First-principles data

Calculations on L21 AlCu$_2$Ti with r2SCAN-L yield a formation energy of -0.31 eV per atom.

Calculations on Sc$_2$RhPd$_5$ intermetallic (space group Pbam) with r²SCAN yield a nearest neighbours (Sc–Pd) of 2.76 Å, a nearest neighbours (Sc–Rh) of 2.76 Å and a nearest neighbours (Pd–Pd) of 2.80 Å.

Calculations on Zn$_5$Ga$_6$ intermetallic (space group C2/m) with r²SCAN yield an absorption of a small sphere in water (400 to 700 nm) of 5.6 μm²/μm³ and an absorption of a small sphere in water (700 to 1350 nm) of 2.1 μm²/μm³.

With r2SCAN+rVV10, we obtain for CuAg$_2$TeSe$_4$ (space group I-4) a unscreened plasma energy of free electrons of 1.89 eV, a least unscreened plasma energy over polarisations of 1.57 eV, a lowest plasmon of 14.51 eV, a sunlight absorbed by an opaque piece of 61 %, a daylight through a 10 nm film of 42 % and a width of hyperbolic range of 0.00 eV.

Calculations on Pt4ZrSTe9 (space group Cm) with HSE06 yield a density of states within about 0.4 eV of the Fermi level of 0.167 states/eV per atom.

With r2SCAN+U, we obtain for VO$_2$(B) (space group C2/m) a largest atomic moment of 1.05 μB, a magnetisation of 0.34 T, a size of the spin polarisation at Fermi level of 100 % and a lead of parallel spins over the best other order of 7 meV per magnetic atom.

With r2SCAN with HSE06 band edges, we obtain for V$_{H}$ in sodium magnesium nickel hydride Na$_2$Mg$_2$NiH$_6$ (space group Pnma) (site 8d at 0.22 0.48 0.87) a zero phonon line (electron capture at charge +1) of 1.62 eV, a relaxation energy (electron capture at charge +1) of 0.72 eV, a mean phonon energy (electron capture at charge +1) of 50 meV, a lower bound on the Huang Rhys factor (electron capture at charge +1) of 14.2, a classical barrier to nonradiative capture (electron capture at charge +1) of 0.29 eV and an emission peak if radiative (electron capture at charge +1) of 0.91 eV.

Calculations on Y5Rh2Te2 (space group Cmce) with r2SCAN+rVV10 yield a states at the Fermi level of 0.47 per eV per atom.

Calculations on half-Heusler RhHfAs with r²SCAN yield a highest polar longitudinal frequency of 240 cm-1.

Calculations on delafossite CoCuO$_2$ (at 600 K) with r2SCAN+U yield a lattice thermal conductivity (a) of 47 W/(m K), a lattice thermal conductivity (b) of 47 W/(m K) and a lattice thermal conductivity (c) of 47 W/(m K).

With r²SCAN, we obtain for ScZrCu$_2$ intermetallic (space group P4/mmm) a colour CIELAB (L*) of 73, a colour CIELAB (a*) of 0.00, a colour CIELAB (b*) of 12 and a colour CIELAB (C*) of 12.

Calculations on NiRhCu$_4$ intermetallic (space group P4/mmm) with r2SCAN+SOC yield a magnetic anisotropy constant of 2.44 MJ/m³ and a magnetic anisotropy energy of 1.1 meV per magnetic atom.

Calculations on ZrPt$_6$Cu intermetallic (space group P4/mmm) with r²SCAN yield an elastic constant (C11) of 324 GPa, an elastic constant (C12) of 194 GPa, an elastic constant (C13) of 200 GPa, an elastic constant (C33) of 320 GPa, an elastic constant (C44) of 109 GPa and an elastic constant (C66) of 91.5 GPa.

Calculations on Rh$_2$Ni intermetallic (space group Immm) with PET-OMAD-S (machine-learned potential) yield a bulk modulus of 258 GPa.

With MACE-MPA-0 (machine-learned potential), we obtain for a (100)-oriented ordered Sr$_{0.5}$Ca$_{0.5}$Te$_2$ surface (space group P4/nbm) (13.7 Å film) a surface energy of 0.36 J/m².

Calculations on the zirconium nickel hydride ZrNiH$_3$ (space group Cmcm) with r²SCAN yield a plasma frequency of 3.97 eV, a rms Fermi velocity of 4.38 ×10⁵ m/s, a resistivity times mean free path of 14.4 ×10⁻¹⁶ Ω m², a lowest plasma frequency of 3.45 eV, a highest plasma frequency of 4.38 eV and a resistivity times mean free path along best axis of 11.8 ×10⁻¹⁶ Ω m².

With r2SCAN with HSE06 band edges, we obtain for Se$_{i}$ in Cd$_2$OSe (space group I-42d) (remark: further charges may be stable) an emission width at 300 K (hole capture at charge 0) of 0.32 eV.

With r2SCAN+U, we obtain for MgCoMn3O8 (space group R-3m) an other spins edge below the valence band top of 0.18 eV and an other spins edge above the conduction band bottom of 0.55 eV.

Calculations on HgIn2Te2 (space group P21/m) with the Boltzmann equation for a metal (on r2SCAN's electron-phonon coupling, with PBEsol's spin-orbit correction) yield a mean free path of electrons at 300 K in r2SCAN, with any correction for spin-orbit coupling of 3.5 nm, a phonon-limited resistivity at 300 K of 72.28 μΩ cm, a resistivity at 300 K of a square wire 8 nm wide in r2SCAN, with any correction for spin-orbit coupling of 84.6 μΩ cm, a Drude lifetime of the electrons at 300 K in r2SCAN, with any correction for spin-orbit coupling of 4.1 fs, a ratio of the highest to the lowest resistivity by direction in r2SCAN, with any correction for spin-orbit coupling of 1.24 and a phonon-limited resistivity at 300 K along the best direction in r2SCAN, with any correction for spin-orbit coupling of 63.97 μΩ cm.

With r2SCAN+rVV10 with HSE06 band edges, we obtain for V$_{S}$ in ScAgP$_2$S$_6$ (space group P-31c) (in the growth that favours it most) a formation energy with Fermi level at valence band top (charge 0) of 1.11 eV.

With r2SCAN+rVV10, we obtain for CsScTe2 (space group R-3m) a mean electron effective mass of 0.59 electron masses.

Calculations on ordered Ta$_{0.5}$Nb$_{2.5}$Rh (space group P-4m2) with r²SCAN yield a unscreened plasma energy of free electrons of 3.80 eV, a least unscreened plasma energy over polarisations of 3.73 eV, a lowest plasmon of 10.48 eV, a plasmonic quality −ε1/ε2 at 633 nm of 0.15, a sunlight absorbed by an opaque piece of 33 % and a daylight through a 10 nm film of 11 %.

Calculations on Hf2Cu on β-Ga2O3(001) with r²SCAN yield an interface energy of -4.26 J/m².

With r²SCAN, we obtain for ordered BaPt$_2$Sn$_{1.5}$Ge$_{0.5}$ (space group P-4m2) a density of 10.5 g/cm³.